Compound & Space group & Case & Functional & Work function [eV] \\
\hline
InTe₃ & Im3̄m, No. 229 & (4 1 1) surface plane & r2SCAN+rVV10 & 4.9 \\